DFT results

With r2SCAN with HSE06 band edges, we obtain for an Ag-on-Au antisite defect in fischesserite (Ag₃AuSe₂) (in the growth limit that most favours this defect) a formation energy E_f of the defect with charge 0 for a Fermi level at the top of the valence band of 0.00 eV.
Calculations on Nd incorporated on the Ti sublattice in O6 Si2 Ti1 [C2/c, no. 15] (in the growth limit that most favours this defect) with r2SCAN with HSE06 band edges (remark: further charges may be stable) yield a formation energy E_f of the defect with charge +1 for a Fermi level at the top of the valence band of 4.05 eV, a formation energy E_f of the defect with charge 0 for a Fermi level at the top of the valence band of 3.20 eV and a formation energy E_f of the defect with charge -1 for a Fermi level at the top of the valence band of 4.97 eV.
With r2SCAN with HSE06 band edges, we obtain for Ba incorporated on the K sublattice in Cd2 K3 O6 Sb1 [C2/m, no. 12] (4g site at (0, 0.32, 0), under growth conditions most favorable to the defect) a formation energy E_f of the defect with charge +1 for a Fermi level at the top of the valence band of -1.56 eV.
With r2SCAN with HSE06 band edges, we obtain for interstitial N in C3 N6 Y2 [R-3c, no. 167] (chemical potentials set by the host's decomposition products) (remark: further charges may be stable) a formation energy E_f of the defect with charge 0 for a Fermi level at the top of the valence band of 4.04 eV, a formation energy E_f of the defect with charge -1 for a Fermi level at the top of the valence band of 6.32 eV, a formation energy E_f of the defect with charge -2 for a Fermi level at the top of the valence band of 11.23 eV and a formation energy E_f of the defect with charge -3 for a Fermi level at the top of the valence band of 16.08 eV.
With r2SCAN with HSE06 band edges, we obtain for Gd on Cu's site in Cu2HfTe3 [C2/m] (site 4i at 0.29 0 0.58, in the growth that favours it most) a formation energy E_f of the defect with charge +1 for a Fermi level at the top of the valence band of 1.65 eV and a formation energy E_f of the defect with charge 0 for a Fermi level at the top of the valence band of 2.14 eV.
With r2SCAN+rVV10 with HSE06 band edges, we obtain for F incorporated on the Te sublattice in Cd3 Hg1 Te4 [P-43m, no. 215] (in the growth limit that most favours this defect) a formation energy E_f of the defect with charge +1 for a Fermi level at the top of the valence band of 0.80 eV and a formation energy E_f of the defect with charge -1 for a Fermi level at the top of the valence band of 2.39 eV.
Calculations on N incorporated on the S sublattice in Mg2 S2 Se1 Zn1 [Cmc2₁, no. 36] (in the growth limit that most favours this defect) with r2SCAN with HSE06 band edges yield a formation energy E_f of the defect with charge +2 for a Fermi level at the top of the valence band of 2.52 eV, a formation energy E_f of the defect with charge 0 for a Fermi level at the top of the valence band of 2.42 eV and a formation energy E_f of the defect with charge -1 for a Fermi level at the top of the valence band of 3.48 eV.
With r2SCAN+rVV10 with HSE06 band edges, we obtain for N incorporated on the Se sublattice in Ge2 Se5 Sr2 [P2₁/c, no. 14] (site 4e, (x, y, z) = (0.1, 0.09, 0.94), μ limit with the lowest defect E_form) a formation energy E_f of the defect with charge +1 for a Fermi level at the top of the valence band of 2.49 eV, a formation energy E_f of the defect with charge 0 for a Fermi level at the top of the valence band of 2.87 eV and a formation energy E_f of the defect with charge -1 for a Fermi level at the top of the valence band of 3.33 eV.